Computed values

crystal & symmetry & theory & result \\
\hline
Rb3Ag2CrF9 & P-3m1 & r²SCAN+U & states at the Fermi level per eV per atom of its element (Ag 4d) 0.87; states at the Fermi level per eV per atom of its element (Cr 3d) 0.037; states at the Fermi level per eV per atom of its element (F 2p) 0.11 \\
Eu3 In2 P4 & Pnnm, no. 58 & r²SCAN+rVV10 & bulk over shear modulus 1.52; longitudinal sound speed 4.09 km/s; transverse sound speed 2.42 km/s; mean sound speed 2.68 km/s; Debye temperature 274 K; minimum lattice thermal conductivity 0.59 W/(m K) \\